{"compound": "TcOI2", "space_group": "Immm", "method": "r²SCAN+rVV10", "monolayer thickness between outermost atomic centers [Å]": 3.72, "bulk interlayer spacing [Å]": 6.62, "min. interlayer contact length [Å]": 4.01}
{"compound": "TiSrSi2O7", "space_group": "Cmcm", "method": "r2SCAN", "square root of the a-axis mean-square displacement of Sr at 298 K [Å]": 0.084, "b-axis RMS displacement of Sr at 298 K [Å]": 0.102, "u_rms of Sr along c at 298 K [Å]": 0.081, "square root of the a-axis mean-square displacement of Ti at 298 K [Å]": 0.063, "b-axis RMS displacement of Ti at 298 K [Å]": 0.080, "u_rms of Ti along c at 298 K [Å]": 0.066}
{"compound": "AlZnHgCuTe4", "space_group": "I-4", "system": "(001) slab", "method": "r²SCAN+rVV10", "remark": "may be polar", "surface energy σ [J/m²]": 0.53}
{"compound": "Al9Mn2", "space_group": "C2/m", "system": "double counting: fixed, bands: r2scan, kelvin: 300", "method": "r²SCAN+DMFT at 300 K with a fixed double counting", "percentage of magnetic-ion-derived states at the poorer edge of the DMFT gap Eg, reported as 0 if Eg is zero or set by a wide band [%]": 0.00}
{"compound": "C16H12CoN6S2", "space_group": "C2/c", "system": "(100) surface, ending in half a plane of H over H, C, C, H, C, C, half a plane of H and C", "method": "r²SCAN+rVV10", "μ_loc (topmost Co atoms) [Bohr magnetons]": 2.52}
{"compound": "VGaF6", "space_group": "R-3", "system": "+1.5% biaxial strain in the (0001) plane", "method": "PBEsol+U+SOC", "total magnetic moment per atom [Bohr magnetons per atom]": 0.25}
{"compound": "Ag2Zn", "space_group": "I4/mmm", "system": "+2.4% biaxial strain in the (100) plane", "method": "PBEsol", "V/N [A^3/atom]": 15.9}
{"compound": "InSbSe", "space_group": "Cm", "method": "r²SCAN and r²SCAN+rVV10", "remark": "signs depend on the cell's orientation", "electro-optic tensor element r33 [pm/V]": -7.90, "electro-optic tensor element r51 [pm/V]": -6.32, "electro-optic tensor element r42 [pm/V]": -4.07, "electro-optic tensor element r21 [pm/V]": -3.72, "electro-optic tensor element r13 [pm/V]": -2.94, "electro-optic tensor element r23 [pm/V]": -2.93}